magnesium germanium arsenide (MgGeAs$_2$) (space group No. 122) | r2SCANh | total (electronic + ionic) dielectric constant: 11.3
SnGeSi$_4$ (space group No. 156) | PET-OMat-S (machine-learned potential) | Voigt–Reuss–Hill shear modulus: 45.30 GPa | polycrystalline Young's modulus (Hill): 111.4 GPa | second-order elastic constant C$_{11}$: 132.5 GPa | second-order elastic constant C$_{12}$: 36.94 GPa | second-order elastic constant C$_{13}$: 32.09 GPa | second-order elastic constant C$_{33}$: 150.2 GPa
Ti8GaSi2 (space group C2/m) | r²SCAN | main component V$_{zz}$ of the EFG tensor at Ga: -5.22 ×10²¹ V/m² | EFG asymmetry (Ga): 0.58 | magnitude of e²qQ/h at the Ga site: 21.6 MHz | highest zero-field quadrupole resonance frequency of the Ga nuclei: 11.4 MHz | main component V$_{zz}$ of the EFG tensor at Si: 2.09 ×10²¹ V/m² | EFG asymmetry (Si): 0.54
amorphous Ti$_{0.85}$Pb$_{0.08}$Nb$_{0.07}$O$_{1.955}$ | r2SCAN+rVV10 (remark: a learned potential made the glass; this method failed its lab check; its conductivities tend to be low) | thermal conductivity (Allen-Feldman, 600 K): 1.29 W/mK
Sr$_4$Se$_3$S (space group No. 123), N-on-Se substitution ($\mathrm{N_{Se}}$), 2g site at (0, 0, 0.25), under growth conditions most favorable to the defect | r2SCAN+rVV10 with HSE06 band edges | E$_f$(q = +1, E$_F$ = E$_{VBM}$): 1.19 eV | E$_f$(q = 0, E$_F$ = E$_{VBM}$): 1.58 eV | E$_f$(q = -1, E$_F$ = E$_{VBM}$): 3.04 eV
fluorite-type nickel disilicide | r²SCAN | slope of ω(P) for the highest-energy phonon: 4.3 cm-1/GPa | mode gamma of the highest-energy phonon: 2.14 | γ$_{min}$ for phonon modes with ω ≥ 50 cm-1: 2.09 | bulk modulus (K): 162 GPa
Zr$_2$AgAl$_3$ (space group No. 166) | PBEsol | second-order elastic constant C$_{33}$: 240.0 GPa | second-order elastic constant C$_{44}$: 75.94 GPa | polarization-averaged intraband plasma energy: 2.763 eV | basal-plane Drude plasma energy ħω_p: 2.794 eV | Drude plasma frequency for light polarized along c: 2.701 eV | bulk resistivity × MFP, directional mean: 20.51 10⁻¹⁶ Ω m²
Sc$_3$GaO (space group No. 194) | PBEsol | formation energy: -1.55 eV atom⁻¹
Rb$_5$AuBi$_2$ (space group No. 166) | r2SCAN+rVV10 | E$_{hull}$: 0.0 meV atom⁻¹ | cohesive energy of the solid: 2.13 eV atom⁻¹ | density: 5.20 g/cm³ | formation energy with SOC: -0.487 eV atom⁻¹
Sc$_2$GaAl (space group No. 123) | r²SCAN | main component V$_{zz}$ of the EFG tensor at Sc: 0.01 ×10²¹ V/m² | main component V$_{zz}$ of the EFG tensor at Ga: -0.16 ×10²¹ V/m² | EFG asymmetry (Ga): 0.00 | magnitude of e²qQ/h at the Ga site: 0.652 MHz | highest zero-field quadrupole resonance frequency of the Ga nuclei: 0.326 MHz | main component V$_{zz}$ of the EFG tensor at Al: 0.04 ×10²¹ V/m²
MgPt$_2$ (space group No. 12) | r²SCAN | 400–700 nm absorption cross section per volume of a sphere in water in the small-particle limit: 16 μm²/μm³ | 700–1350 nm absorption cross section per volume of a sphere in water in the small-particle limit: 4.3 μm²/μm³
Ca$_8$SbAs$_5$ (space group No. 82) | r2SCAN+rVV10 | maximum ρλ over the transport axes: 36.3 ×10⁻¹⁶ Ω m²
Ca$_4$PtAg$_2$ (space group No. 166) | r²SCAN | maximum ρλ over the transport axes: 25.5 ×10⁻¹⁶ Ω m²
Cd$_2$Mn$_3$O$_8$ (100) surface (space group No. 12), terminated by Cd over 4 O | r2SCAN+U | average surface stress (f$_{xx}$ + f$_{yy}$)/2 (positive in tension): -2.4 N/m
CsBeBr$_3$ (010) surface (space group No. 36), 21.4 Å thick | PBEsol (remark: doubtful: the cells may differ in a second way, such as a distortion that only some of them made, so their differences needn't come from the stated change) | surface electron affinity: 1.89 eV
nickel metavanadate (NiV$_2$O$_6$) (space group No. 12), at a temperature of 600 K | r2SCAN+U | cubic anharmonicity of the forces at classical thermal amplitudes as a percentage of the harmonic term: 21 | percent 4-phonon contribution to τ⁻¹ of heat-carrying phonons: 15 | 100 × κ$_C$/(κ$_P$ + κ$_C$): 23
BaCaTe$_4$ (space group No. 125) | r2SCAN+rVV10 | m$_h$ (∥ ab): 0.27 m_0 | hole effective mass along c: 1.8 m_0
Nb$_5$In (space group No. 123), ε$_{biax}$ = +2.4% in the (001) plane | PBEsol | density of states N(E) averaged over approximately E$_F$ ± 0.2 eV: 0.750 states/eV per atom | strain energy: 16.66 meV atom⁻¹ | average in-plane stress (tensile positive): 6.120 GPa
NbVPd$_2$ (space group No. 123) | r²SCAN | net spin moment: 0.00 μ_B/atom
CdGe$_2$Br$_6$ (space group No. 12) | r2SCAN+rVV10 | m$_h$ at 6° to the (100) plane normal: 1.2 m_0 | b-axis hole mass m$_h$,b: 1.6 m_0 | valence-band hole effective mass at an angle of 6° to c: 1.9 m_0
amorphous Y$_{0.4}$O$_{0.6}$, Co-on-Y substitution ($\mathrm{Co_{Y}}$), arithmetic mean over sites | HSE06 (remark: this method failed its lab check; a learned potential made the glass) | effective on-site correlation energy U at charge 0: 1.23 eV | effective on-site correlation energy U at charge -1: 2.25 eV
Mg$_2$Hg$_4$S$_4$TeSe (space group No. 8) | PBEsol (remark: doubtful: the gap is so narrow that the bands may be inverted) | average electron effective mass: 0.05 m_0
SbN$_2$SeS (space group No. 12) | LDA | density of states N(E) averaged over approximately E$_F$ ± 0.4 eV: 0.317 states/eV per atom | Voigt–Reuss–Hill shear modulus: 8.36 GPa | polycrystalline Young's modulus (Hill): 21.82 GPa | maximum phonon frequency at Γ (simulation cell): 2362 cm-1 | ΔE$_{mix}$ vs. C2/m SbN$_2$Se$_2$ and C2/m SbN$_2$S$_2$: 0.488 meV atom⁻¹ | Hill-averaged Poisson ratio: 0.306
octalithium plumbate (Li$_8$PbO$_6$) (space group No. 148), Li-on-Pb antisite ($\mathrm{Li_{Pb}}$), in the growth limit that most favours this defect | r2SCAN with HSE06 band edges | E$_f$(q = -2, E$_F$ = E$_{VBM}$): 7.18 eV | E$_f$(q = -3, E$_F$ = E$_{VBM}$): 9.85 eV